At the r²SCAN level, ScHf3AuZn (P4mm) shows a volume of 20.0 Å³/atom.

According to GGA-PBE, MoIrCo2 (P4/mmm, #123) has a formation energy of -0.07 eV/atom.